| Crystal | Symmetry | Functional | Result |
|---|---|---|---|
| hexagonal WV$_2$B$_6$ | P6/mmm | PBEsol | cell volume (Z = 1) 72.28 Å³ |
| tetragonal RhNi$_2$Cu$_2$Al$_5$ | P4mm | r2SCAN+SOC | cell volume 125.1 Å³; number of formula units Z 1; volume per atom 12.51 Å³ |
| AgPdSn | R-3m | PBEsol | cell volume (hexagonal axes, Z = 6) 354.0 Å³ |
| trigonal Ge$_3$As$_4$ | P31c | SevenNet-l3i5 (machine-learned potential) | cell volume (28 atoms) 707.6 Å³; volume per atom 25.27 Å³ |